DFT results

Calculations on C8H8Cl2CoN4 [I4122, tetragonal] with r²SCAN+rVV10 and HSE06 yield a high-frequency dielectric constant of 2.89, a phonon contribution to the static permittivity of 0.85, a n of 1.70, a n_max − n_min of 0.018, a reflectance R (hν < Eg) of 0.067 and an electronic polarizability of 24.1 Å³ per formula unit. Calculations on InP3O9 [Cc, monoclinic] with HSE yield a high-frequency dielectric constant of 2.49, a n of 1.58, a n_max − n_min of 0.020, a reflectance R (hν < Eg) of 0.050 and an electronic polarizability of 13.7 Å³ per formula unit.